Calculated properties

We ran DFT-HSE06 on Bi4ScY3O12 (space group Pm) and found that its unit-cell volume (Z = 1) is 304.1 Å³.
We ran DFT-r2SCAN on Cu3Te2 (space group P4mm) and found that its unit-cell volume (Z = 1) is 98.05 Å³ and its volume per atom is 19.61 Å³.
We ran DFT-PBEsol on Al5Pd2Ba (space group Immm) and found that its unit-cell volume is 310.6 Å³ and its number of formula units Z is 2.
We ran r²SCAN+D3(BJ) on Mo3TeSSe4 (space group Cm) and found that its unit-cell volume (Z = 2) is 378.3 Å³ and its volume per atom is 21.02 Å³.
When Lu3AlN (space group Pm-3m) is calculated with MACE-MPA-0 (machine-learned potential), the unit-cell volume is 99.97 Å³, the number of formula units Z is 1 and the volume per atom is 19.99 Å³.
When Cu3LaO4 (space group Pm-3n) is calculated with r²SCAN+D3(BJ), the unit-cell volume (16 atoms) is 187.1 Å³.
When D024 HfPt3 (space group P63/mmc) is calculated with PET-OMat-S (machine-learned potential), the unit-cell volume is 261.5 Å³, the number of formula units Z is 4 and the volume per atom is 16.34 Å³.
We ran PET-OMat (a learned potential that was trained on PBE), at its own relaxed structure and not DFT's on Au2HfAl (space group Fm-3m) and found that its unit-cell volume is 288.6 Å³ and its number of atoms in the cell is 16.
When ZnBaTlBr5 (space group C2/c) is calculated with r²SCAN+rVV10, the unit-cell volume (Z = 4) is 1203 Å³ and the volume per atom is 37.59 Å³.
When In2TeSe (space group R3m) is calculated with PBE+D3, the unit-cell volume (hexagonal axes) is 801.8 Å³ and the number of formula units Z is 6.
When langbeinite-type Zr2Ba2Si3O12 is calculated with DFT-r2SCAN, the unit-cell volume (76 atoms) is 1103 Å³.
When Mo(S2O5)(SO4) (space group Cc) is calculated with r²SCAN+U, the unit-cell volume is 775.8 Å³, the number of atoms in the cell is 52 and the volume per atom is 14.92 Å³.